First-principles data

DFT (r2SCAN) predicts that PdSi2Y2 (C2/m) has an E_f of -1.0 eV per atom.